Calculated properties

crystal, symmetry, functional, remark, energy relative to the C2 order [meV/atom]
La2Co2PbGe3Si2, Ima2, LDA, doubtful: it includes the strain energy of another functional's geometry, -4.489